Calculated properties

[GGA-PBEsol] Mg2Pd5Ag3Au2 (space group Cm): enthalpy of formation = -0.33 eV/atom
[r²SCAN] (10-11)-oriented TlAgO2 surface (space group R-3m, no. 166), a half-occupied layer of Ag termination above O: directionally averaged tensile surface stress = 0.5 N/m
[r²SCAN] Sm2O2(CO3) (space group Cmcm, no. 63): hole effective mass along c = 1.1 m0, hole effective mass along [010] = 2.2 m0, hole effective mass along a = 3.1 m0
[r²SCAN+D4] Zr2TeO6 (space group P21/c, no. 14) (remark: without LO-TO splitting): ω_max(Γ) = 800 1/cm
[r²SCAN+U] Ce3AmZr4O14 (space group R-3m, no. 166): enthalpy of formation = -3.83 eV/atom
[r²SCAN+rVV10] R-3m Ti8C5(0001) on R-3m Bi2Se3(0001): shortest interatomic distance across the interface = 2.49 Å, interface dipole (ID) = -0.206 eV
[DFT-LDA] Cr2Ir2Co2GaSi (space group P-4m2, no. 115): enthalpy of formation = -0.21 eV/atom
[r²SCAN] HfCoP (space group P21/m, no. 11): mean Bader charge on hafnium atoms = 1.64 e, mean Bader charge on cobalt atoms = -0.25 e, mean Bader charge on phosphorus atoms = -1.39 e
[r²SCAN+rVV10 shifted to the HSE06 gap] Ba2CaSb2 (space group Ibam, no. 72): calculated onset–gap separation (E_onset − E_gap) = 0.08 eV, E_onset (direct absorption, α = 10/μm) = 2.21 eV, α at 589 nm (direct transitions only) = 8.0 per μm, theoretical maximum power conversion efficiency of a 0.5 μm thick solar cell from direct absorption = 29.7 %
[SevenNet-0 (machine-learned potential)] Tl2Ti2O7 (space group C2/m): bulk modulus K = 91 GPa
[r²SCAN with HSE06 band edges] Ba7Zr(BO3)6 (space group R-3, no. 148), v_{O} center, 18f site, fractional coordinates 0.04, 0.87, 0.17: trap level E_t − E_v (2+/+) = 2.84 eV, trap depth E_c − E_t (2+/+) = 2.90 eV, trap level E_t − E_v (+/0) = 3.45 eV, donor ionization energy (+/0) = 2.29 eV, acceptor ionization energy (0/-) = 5.22 eV, trap depth E_c − E_t (0/-) = 0.52 eV
[GGA-PBEsol] TiCu3Zn4 (space group P4/mmm, no. 123): lowest optical-branch frequency at the BZ center (negative for an imaginary mode) = 98.44 1/cm, phonon resistivity ρ_ph perpendicular to c at T = 300 K = 19.37 μΩ cm, phonon-limited resistivity along the c axis at 300 K = 32.96 μΩ cm, dimensionless electron–phonon coupling λ_el-ph = 0.389, mean free path l_e of conduction electrons at 300 K = 6.021 nm
[DFT-LDA] BaAgSeF (space group P4/nmm, no. 129): lowest optical-branch frequency at the BZ center (negative for an imaginary mode) = 56.85 1/cm
[r²SCAN] (010)-oriented WTi2VC4 surface (space group C2/m, no. 12), 6.0 Å slab: WF = 4.08 eV
[r²SCAN+rVV10] amorphous In76Sn24 oxide (remark: a learned potential made the glass): mass density (ρ) = 6.779 g cm⁻³, E = 106 GPa, mean cationic coordination number ⟨CN⟩ = 5.66, average bond length d_avg = 2.135 Å, formation energy = -1.77 eV/atom
[r²SCAN] Y2NiIr3Ga4 (space group P-4m2, no. 115): principal EFG component V_zz at the Y site = 4.27 ×10²¹ V/m², EFG asymmetry parameter η at the Y site = 0.32, principal EFG component V_zz at the Ni site = 0.75 ×10²¹ V/m², EFG asymmetry parameter η at the Ni site = 0.00, magnitude of C_Q(Ni) = 2.96 MHz, maximum nickel nuclear quadrupole resonance (NQR) frequency = 1.48 MHz
[r²SCAN] Ag3AlF8 (space group P1, no. 1): log-log slope of magnetic moment versus volume = 0.21, bulk modulus of elasticity = 33.6 GPa
[r²SCAN] YAcW2N6 (space group C2/c, no. 15): W–N nearest-neighbor distance = 1.79 Å, Y–N nearest-neighbor distance = 2.34 Å, Ac–N nearest-neighbor distance = 2.61 Å
[r²SCAN] TiFePtGa (space group F-43m, no. 216): density of electronic states at ε_F = 0.33 per eV per atom
[r²SCAN] Sr2IrPt3Si4 (space group P-4m2, no. 115): density of states at the Fermi level with spin-orbit coupling = 0.35 per eV per atom
[r²SCAN+rVV10] InBrCl2 (space group P-1): E above hull = 2 meV per atom, cohesive energy of the solid = 3.00 eV/atom, calculated density = 3.94 g cm⁻³
[r²SCAN] W2ReRh3 (space group P2/c): calculated density = 16.56 g cm⁻³, energy relative to competing phases = 17 meV per atom, cohesive energy of the solid = 6.83 eV/atom, electronic DOS g(E_F) = 0.54 per eV per atom
[r²SCAN] K3LaSi2O7 (space group P63/mmc, no. 194): E above hull = 4 meV per atom, cohesive energy of the solid = 5.63 eV/atom, calculated density = 3.18 g cm⁻³
[r²SCAN] ScGe (space group Pnma): bare conduction-electron plasma energy E_p = 3.73 eV, minimum Drude plasma frequency over polarization directions = 2.10 eV, position of the lowest plasmon resonance = 16.21 eV, opaque-surface solar absorptance α_sol = 50 %, daylight transmittance of a 10 nm film = 28 %, spectral extent of optical hyperbolicity = 0.24 eV
[GGA-PBEsol] KSbF6 (space group Fm-3m): V/N = 23.2 A^3/atom
[rVV10] ZrTi2S3Se3 (space group P3m1, no. 156) (remark: without LO-TO splitting): ω_max(Γ) = 325 1/cm
[r²SCAN] HfNiAuAl (space group P-3m1), Sc substituting for Hf, 1 in 8: cell length a = 4.240 Å, c-axis lattice parameter = 8.346 Å, average distance from the dopant site to its nearest neighbor = 2.548 Å, ΔV/V (per-atom volumes) = 0.047 %
[r²SCAN+rVV10 with HSE06 band edges] orthorhombic perovskite GdGaO3(001) on a trigonal CaMg2Bi2(10-11) substrate (remark: 4f levels left out): valence band offset (GdGaO3 relative to CaMg2Bi2) = -4.50 eV, conduction band offset (GdGaO3 relative to CaMg2Bi2) = 0.75 eV
[r²SCAN+rVV10] Cs3HTe (space group Pm-3m, no. 221): V/N = 39.3 A^3/atom
[r²SCAN] Fr3(B12H12)I (space group R-3m, no. 166): energy separation between the two highest valence bands = 0.00 eV
[r²SCAN] Ti8C5 (space group R-3m, no. 166): phonon-limited resistivity at 300 K along the most conductive direction (r2SCAN, with any spin-orbit correction) = 40.79 μΩ cm
[r²SCAN+rVV10] P213 CoSi(110) on P21/m TiS3(001) (remark: this method failed a lab check: work of separation): work of interfacial separation = 1.00 J/m²